K2YNb5O15 (Cmmm) by DFT (r2SCAN) -> nearest neighbours (Nb–O) 1.90 Å, nearest neighbours (Y–O) 2.36 Å, nearest neighbours (K–O) 2.88 Å
VAu4 (I4/mmm), biaxially strained by -1.5% in the (001) plane by MACE-MPA-0 (machine-learned potential) -> lowest optical phonon at the zone centre (negative if imaginary) 37.53 cm⁻¹
ordered Sn0.5Ge0.5Te0.5Se0.5 (10-10) (P63mc) by DFT (r2SCAN) -> surface energy 0.30 J/m2
CaCu2Sn2 (C2/m) by DFT (r2SCAN) -> wavelength (dip in reflectance) 700 nm, reflectance (dip in reflectance) 46 %
Fm-3m ThN(100) on Pmc21 ScAlN2(010) [wurtzite (10-10)] by r2SCAN+rVV10 with HSE06 band edges (remark: this method failed a lab check: a barrier's change between two metals on one substrate) -> electron barrier 1.45 eV, hole barrier 2.76 eV
Pm-3m TbMg(111) on C2/c Ta2O5(100) by r2SCAN+rVV10 (remark: this method failed a lab check: work of separation) -> work of separation 1.86 J/m²
B2 ErMg (111) on a tetragonal WSi2 (110) substrate by r2SCAN+rVV10 -> work of separation 2.82 J/m², shortest distance across 2.49 Å, contact potential -1.52 eV
ordered Mg0.5Hg0.5Se (R3m), n-type carriers by r2SCAN + SOC (remark: The undoped crystal's own electrons and holes change the coefficient by 10 μV/K or more up to 10¹⁸ per cm³ at 900 K, and the second set's often at heavier doping and lower temperature too. Those values hang on the gap, and on giving electrons and holes the same relaxation time. r2SCAN usually makes a gap too narrow. HSE06 gives these bands a gap of 1.00 eV) -> Seebeck coefficient at 600 K (doping 1e+18 per cm³) -278 μV/K, Seebeck coefficient at 600 K (doping 1e+19 per cm³) -117 μV/K
Ca4Al2(CO3)(OH)12·5H2O (P1) by r2SCAN and r2SCAN+rVV10 (remark: signs depend on the cell's orientation) -> ions' part of the Pockels coefficient (r53) 0.28 pm/V, ions' part of the Pockels coefficient (r11) -0.06 pm/V, ions' part of the Pockels coefficient (r61) -0.18 pm/V, ions' part of the Pockels coefficient (r12) -0.15 pm/V, ions' part of the Pockels coefficient (r52) -0.22 pm/V, ions' part of the Pockels coefficient (r22) -0.21 pm/V
monoclinic SrAl2O4, temperature: 600, mass of: Sr, mass: 10.0 by Boltzmann equation in r2SCAN, with Sr's mass set to 10 -> share of the lattice thermal conductivity that is tunnelling between modes at 600 K by the Boltzmann equation in r2SCAN, with one element's mass changed 45.32 %, share of the heat-carrying phonons' scattering that is by four-phonon collisions at 600 K by the Boltzmann equation in r2SCAN, with one element's mass changed 20.6 %, free path beyond which half of the heat is carried at 600 K by the Boltzmann equation in r2SCAN, with one element's mass changed 11.0 nm, lattice thermal conductivity along a at 600 K by the Boltzmann equation in r2SCAN, with one element's mass changed 2.65 W/(m K), lattice thermal conductivity along b at 600 K by the Boltzmann equation in r2SCAN, with one element's mass changed 2.36 W/(m K), lattice thermal conductivity along c at 600 K by the Boltzmann equation in r2SCAN, with one element's mass changed 2.84 W/(m K)
Mg4Pt15In (P4/mmm) by DFT (r2SCAN) -> resistivity times mean free path along worst axis 13.6 ×10⁻¹⁶ Ω m²
CdTeSe (100) (P213) by r2SCAN+rVV10 -> surface ionization energy 4.98 eV